Computed values

ordered Sn0.875Ge0.125O2 [#71] by r2SCAN meta-GGA => electron occupation of the 4p subshell per germanium atom 1.0, occupied Ge 4p band centre relative to the VBM -4.46 eV, electron occupation of the 2p subshell per oxygen atom 5.0, occupied O 2p band centre relative to the VBM -2.59 eV
MnCoRhGa [#216] by r2SCAN meta-GGA => electron occupation of the 3d subshell per manganese atom 5.6, barycentre of the filled part of the Mn 3d band referenced to the Fermi energy -2.60 eV, electron occupation of the 3d subshell per cobalt atom 7.9, barycentre of the filled part of the Co 3d band referenced to the Fermi energy -1.85 eV, electron occupation of the 4d subshell per rhodium atom 8.4, barycentre of the filled part of the Rh 4d band referenced to the Fermi energy -2.96 eV
Ti3MoC3 [#63] by r2SCAN meta-GGA => electron occupation of the 3d subshell per titanium atom 2.8, barycentre of the filled part of the Ti 3d band referenced to the Fermi energy -3.09 eV, electron occupation of the 4d subshell per molybdenum atom 5.0, barycentre of the filled part of the Mo 4d band referenced to the Fermi energy -2.70 eV, electron occupation of the 2p subshell per carbon atom 3.3, barycentre of the filled part of the C 2p band referenced to the Fermi energy -3.63 eV
C11H18EuI2N4O3 [#2] by r2SCAN+rVV10 => electron occupation of the 4f subshell per europium atom 6.7, occupied Eu 4f band centre relative to the VBM -0.34 eV, electron occupation of the 2p subshell per carbon atom 2.5, occupied C 2p band centre relative to the VBM -7.37 eV, electron occupation of the 2p subshell per oxygen atom 4.5, occupied O 2p band centre relative to the VBM -6.53 eV
C2H8Br2N2Zn [#46] by r2SCAN+rVV10 => electron occupation of the 2p subshell per carbon atom 2.9, occupied C 2p band centre relative to the VBM -5.09 eV, electron occupation of the 4p subshell per bromine atom 5.7, occupied Br 4p band centre relative to the VBM -1.05 eV
Zr8CuAg3 [P4/mmm] by r2SCAN meta-GGA => electron occupation of the 4d subshell per zirconium atom 3.1, barycentre of the filled part of the Zr 4d band referenced to the Fermi energy -1.63 eV, electron occupation of the 3d subshell per copper atom 9.7, barycentre of the filled part of the Cu 3d band referenced to the Fermi energy -3.46 eV, electron occupation of the 4d subshell per silver atom 9.7, barycentre of the filled part of the Ag 4d band referenced to the Fermi energy -5.45 eV
LaYIn [#107] by r2SCAN meta-GGA => electron occupation of the 5d subshell per lanthanum atom 2.2, barycentre of the filled part of the La 5d band referenced to the Fermi energy -1.25 eV, electron occupation of the 4f subshell per lanthanum atom 0.1, barycentre of the filled part of the La 4f band referenced to the Fermi energy -0.80 eV, electron occupation of the 4d subshell per yttrium atom 1.9, barycentre of the filled part of the Y 4d band referenced to the Fermi energy -1.29 eV
Nb7S8 [P3m1] by r2SCAN meta-GGA => electron occupation of the 4d subshell per niobium atom 4.3, barycentre of the filled part of the Nb 4d band referenced to the Fermi energy -3.42 eV, electron occupation of the 3p subshell per sulfur atom 4.4, barycentre of the filled part of the S 3p band referenced to the Fermi energy -5.43 eV
CsCuS4 [#19] by r2SCAN+rVV10 => electron occupation of the 5p subshell per cesium atom 6.0, occupied Cs 5p band centre relative to the VBM -8.27 eV, electron occupation of the 3d subshell per copper atom 9.7, occupied Cu 3d band centre relative to the VBM -1.86 eV, electron occupation of the 3p subshell per sulfur atom 4.4, occupied S 3p band centre relative to the VBM -3.74 eV
Nd4Rh4Ge3 [C2/c] by r2SCAN meta-GGA => electron occupation of the 5d subshell per neodymium atom 2.1, barycentre of the filled part of the Nd 5d band referenced to the Fermi energy -2.47 eV, electron occupation of the 4d subshell per rhodium atom 8.4, barycentre of the filled part of the Rh 4d band referenced to the Fermi energy -2.55 eV, electron occupation of the 4s subshell per germanium atom 1.3, barycentre of the filled part of the Ge 4s band referenced to the Fermi energy -9.10 eV
KY2I7 [Cmmm] by r2SCAN+rVV10 => electron occupation of the 3p subshell per potassium atom 6.0, occupied K 3p band centre relative to the VBM -14.13 eV, electron occupation of the 4d subshell per yttrium atom 1.8, electron occupation of the 5p subshell per iodine atom 5.4, occupied I 5p band centre relative to the VBM -1.93 eV
BaTiNiP2 [#119] by r2SCAN meta-GGA => electron occupation of the 5p subshell per barium atom 6.0, occupied Ba 5p band centre relative to the VBM -14.08 eV, electron occupation of the 3d subshell per titanium atom 3.0, occupied Ti 3d band centre relative to the VBM -2.52 eV, electron occupation of the 3d subshell per nickel atom 8.9, occupied Ni 3d band centre relative to the VBM -1.82 eV
KTlFe2I8 [#12] by r2SCAN+U+rVV10 => electron occupation of the 3p subshell per potassium atom 6.0, occupied K 3p band centre relative to the VBM -13.00 eV, electron occupation of the 6s subshell per thallium atom 2.0, occupied Tl 6s band centre relative to the VBM -4.28 eV, electron occupation of the 6p subshell per thallium atom 0.9, electron occupation of the 3d subshell per iron atom 6.1
CsRbPdI4 [#47] by r2SCAN+rVV10 => electron occupation of the 5p subshell per cesium atom 6.0, occupied Cs 5p band centre relative to the VBM -7.44 eV, electron occupation of the 4p subshell per rubidium atom 6.0, occupied Rb 4p band centre relative to the VBM -10.08 eV, electron occupation of the 4d subshell per palladium atom 9.2, occupied Pd 4d band centre relative to the VBM -1.66 eV
La2ZnTiO6 [P21/c] by r2SCAN meta-GGA => electron occupation of the 3d subshell per titanium atom 1.9, occupied Ti 3d band centre relative to the VBM -3.11 eV, electron occupation of the 2p subshell per oxygen atom 4.9, occupied O 2p band centre relative to the VBM -2.19 eV
YTiN2 [R-3m] by r2SCAN meta-GGA => electron occupation of the 4d subshell per yttrium atom 1.6, barycentre of the filled part of the Y 4d band referenced to the Fermi energy -3.94 eV, electron occupation of the 3d subshell per titanium atom 2.3, barycentre of the filled part of the Ti 3d band referenced to the Fermi energy -3.70 eV, electron occupation of the 2p subshell per nitrogen atom 4.2, barycentre of the filled part of the N 2p band referenced to the Fermi energy -4.32 eV
BeAsH [#26] by r2SCAN meta-GGA => electron occupation of the 4s subshell per arsenic atom 1.4, occupied As 4s band centre relative to the VBM -11.18 eV, electron occupation of the 4p subshell per arsenic atom 3.3, occupied As 4p band centre relative to the VBM -3.28 eV, electron occupation of the 1s subshell per hydrogen atom 1.0, occupied H 1s band centre relative to the VBM -5.47 eV
C4H5O2N3 [#4] by r2SCAN+rVV10 => electron occupation of the 2p subshell per nitrogen atom 3.6, occupied N 2p band centre relative to the VBM -6.06 eV
ordered Zr0.5Ti0.5B2 [#191] by r2SCAN meta-GGA => electron occupation of the 4d subshell per zirconium atom 3.0, barycentre of the filled part of the Zr 4d band referenced to the Fermi energy -3.68 eV, electron occupation of the 3d subshell per titanium atom 2.8, barycentre of the filled part of the Ti 3d band referenced to the Fermi energy -3.33 eV, electron occupation of the 2p subshell per boron atom 2.5, barycentre of the filled part of the B 2p band referenced to the Fermi energy -5.06 eV
PdAgSn2 [#164] by r2SCAN meta-GGA => electron occupation of the 4d subshell per palladium atom 9.3, barycentre of the filled part of the Pd 4d band referenced to the Fermi energy -3.57 eV, electron occupation of the 4d subshell per silver atom 9.8, barycentre of the filled part of the Ag 4d band referenced to the Fermi energy -5.24 eV, electron occupation of the 5s subshell per tin atom 1.6, barycentre of the filled part of the Sn 5s band referenced to the Fermi energy -7.23 eV
TiTa2Nb3 [#12] by r2SCAN meta-GGA => electron occupation of the 3d subshell per titanium atom 2.8, barycentre of the filled part of the Ti 3d band referenced to the Fermi energy -1.24 eV, electron occupation of the 5d subshell per tantalum atom 4.0, barycentre of the filled part of the Ta 5d band referenced to the Fermi energy -1.63 eV, electron occupation of the 4d subshell per niobium atom 4.3, barycentre of the filled part of the Nb 4d band referenced to the Fermi energy -1.67 eV
BaSrMgAg [#216] by r2SCAN meta-GGA => electron occupation of the 5p subshell per barium atom 6.0, barycentre of the filled part of the Ba 5p band referenced to the Fermi energy -14.07 eV, electron occupation of the 4d subshell per silver atom 9.9, barycentre of the filled part of the Ag 4d band referenced to the Fermi energy -4.47 eV
LaNiZn3 [#63] by r2SCAN meta-GGA => electron occupation of the 5d subshell per lanthanum atom 2.8, barycentre of the filled part of the La 5d band referenced to the Fermi energy -2.18 eV, electron occupation of the 4f subshell per lanthanum atom 0.2, barycentre of the filled part of the La 4f band referenced to the Fermi energy -1.45 eV, electron occupation of the 3d subshell per nickel atom 9.0, barycentre of the filled part of the Ni 3d band referenced to the Fermi energy -1.69 eV
CoSc7Br12 [R-3] by r2SCAN+rVV10 => electron occupation of the 3d subshell per cobalt atom 7.8, occupied Co 3d band centre relative to the VBM -1.93 eV, electron occupation of the 3d subshell per scandium atom 1.7, occupied Sc 3d band centre relative to the VBM -2.59 eV, electron occupation of the 4p subshell per bromine atom 5.4, occupied Br 4p band centre relative to the VBM -4.88 eV
C10H10Cl4N4Zn [#15] by r2SCAN+rVV10 => electron occupation of the 1s subshell per hydrogen atom 0.6, occupied H 1s band centre relative to the VBM -6.37 eV, electron occupation of the 3p subshell per chlorine atom 5.4, occupied Cl 3p band centre relative to the VBM -2.19 eV
Sr2MnRh4As3 [P-4m2] by r2SCAN meta-GGA => electron occupation of the 4p subshell per arsenic atom 3.8, barycentre of the filled part of the As 4p band referenced to the Fermi energy -4.13 eV
Cs2Gd7SiCl18 [#148] by r2SCAN+rVV10 => electron occupation of the 3p subshell per silicon atom 3.2, occupied Si 3p band centre relative to the VBM -2.14 eV, electron occupation of the 3p subshell per chlorine atom 5.4, occupied Cl 3p band centre relative to the VBM -5.32 eV
AgCr2Te4 [#227] by r2SCAN+rVV10 => electron occupation of the 4d subshell per silver atom 9.8, barycentre of the filled part of the Ag 4d band referenced to the Fermi energy -4.36 eV, electron occupation of the 3d subshell per chromium atom 4.9, barycentre of the filled part of the Cr 3d band referenced to the Fermi energy -1.97 eV, electron occupation of the 5s subshell per tellurium atom 1.8, barycentre of the filled part of the Te 5s band referenced to the Fermi energy -11.10 eV
C17H14CuN3S [#2] by r2SCAN+rVV10 => electron occupation of the 2p subshell per nitrogen atom 3.5, occupied N 2p band centre relative to the VBM -4.94 eV, electron occupation of the 1s subshell per hydrogen atom 0.7, occupied H 1s band centre relative to the VBM -6.66 eV, electron occupation of the 3d subshell per copper atom 9.7, occupied Cu 3d band centre relative to the VBM -1.38 eV
Cs4TlI5 [I4] by r2SCAN+rVV10 => electron occupation of the 5p subshell per cesium atom 6.0, occupied Cs 5p band centre relative to the VBM -7.22 eV, electron occupation of the 6s subshell per thallium atom 2.0, occupied Tl 6s band centre relative to the VBM -3.70 eV, electron occupation of the 6p subshell per thallium atom 0.9, electron occupation of the 5p subshell per iodine atom 5.7
KZn(BH4)3 [#146] by r2SCAN meta-GGA => electron occupation of the 1s subshell per hydrogen atom 1.0, occupied H 1s band centre relative to the VBM -2.45 eV
Cs2PuBr5Cl [#8] by r2SCAN+U => electron occupation of the 5p subshell per cesium atom 6.0, occupied Cs 5p band centre relative to the VBM -6.63 eV, electron occupation of the 6d subshell per plutonium atom 2.3, electron occupation of the 5f subshell per plutonium atom 4.9, occupied Pu 5f band centre relative to the VBM -1.62 eV, electron occupation of the 4p subshell per bromine atom 5.4